## Ir3 Mn1 Zr4 (space group I4/mmm, no. 139)
r2SCAN results
absolute value of the spin moment μS at the Zr site (SOC included): 0.16 Bohr magnetons
absolute value of the spin moment μS at the Mn site (SOC included): 3.54 Bohr magnetons
net spin moment μS from a spin-orbit calculation: 3.02 μB per formula unit

## Nb1 Te6 V2 (space group C2/m, no. 12)
r²SCAN+rVV10 results
absolute value of the spin moment μS at the V site (SOC included): 1.67 Bohr magnetons